[r2SCAN meta-GGA] Pb2CdS3 [Immm]: unit cell volume = 294.3 Å³, number of formula units Z = 2
[DFT (PBEsol)] strontium cobalt nitride (SrCoN) [Pbcm]: unit cell volume (Z = 8) = 407.0 Å³
[r2SCAN meta-GGA] Cs2ThBr5I [I4mm]: unit cell volume = 760.9 Å³, number of atoms in the cell = 18
[r2SCAN meta-GGA] potassium calcium palladium hydride (KCaPd2H6) [Fm-3m]: unit cell volume (40 atoms) = 415.2 Å³
[DFT (PBE)] titanium niobium oxide (TiNbO4) [P-4m2]: unit cell volume = 63.35 Å³, number of atoms in the cell = 6
[HISS] calcium silver cadmium silicide (CaAgCdSi2) [I-4m2]: unit cell volume (10 atoms) = 201.6 Å³
[SevenNet-l3i5+D3(BJ) (machine-learned potential)] InNbO4 [P2/c]: unit cell volume = 148.7 Å³, number of atoms in the cell = 12, volume per atom = 12.39 Å³
[r2SCAN+U] Mg3VO4 [Pm-3m]: unit cell volume (8 atoms) = 76.40 Å³, volume per atom = 9.550 Å³
[r2SCAN+D3(BJ)-ATM] BiGaSe2Te [R3m]: unit cell volume (hexagonal axes) = 405.6 Å³, number of formula units Z = 3
[r2SCAN meta-GGA] aluminum sulfide (Al2S3) [Cc]: unit cell volume = 437.0 Å³, number of atoms in the cell = 20
[r2SCAN+rVV10] InOBr [Pmmn]: unit cell volume (Z = 2) = 127.4 Å³
[HSE06 hybrid DFT] magnesium lead fluoride (Mg2PbF6) [P-31m]: unit cell volume (9 atoms) = 126.9 Å³
[HSE06 hybrid DFT] B5N2P2As [I-4m2]: unit cell volume (Z = 2) = 190.0 Å³
[r2SCAN+rVV10] RbScPuBr6 [P-31c]: unit cell volume = 664.4 Å³, number of atoms in the cell = 18, volume per atom = 36.91 Å³
[r2SCAN meta-GGA] NaBPO4F [P21]: unit cell volume = 215.4 Å³, number of atoms in the cell = 16, volume per atom = 13.46 Å³
[HSE06 hybrid DFT] LaPdZnPb2 [I-4m2]: unit cell volume (10 atoms) = 247.6 Å³